{"compound": "3R-molybdenum(IV) selenide", "system": "CB electrons", "method": "PBEsol on HSE06 bands + spin-orbit coupling", "remark": "The mobility isn't shown to be converged with the carriers' mesh of wavevectors; The power factor isn't converged with the carriers' mesh of wavevectors", "drift mobility μd at T = 300 K [cm² V⁻¹ s⁻¹]": 320, "weighted mobility μw at 300 K [cm² V⁻¹ s⁻¹]": 540, "diffusivity D (T = 300 K) [cm²/s]": 8.3, "momentum scattering time (300 K) [fs]": 110, "conductivity effective mass at 300 K [m_0]": 0.63, "all-valley density-of-states mass m_DOS at 300 K [m_0]": 1.4}
{"compound": "ordered Sn0.75Ge0.25O2", "space_group": "Immm", "system": "CB electrons", "method": "PBEsol on HSE06 bands", "μ_drift (∥ a, 300 K) [cm² V⁻¹ s⁻¹]": 450, "drift mobility along the b axis at 300 K [cm² V⁻¹ s⁻¹]": 350, "carrier drift mobility in the c direction at 300 K [cm² V⁻¹ s⁻¹]": 310}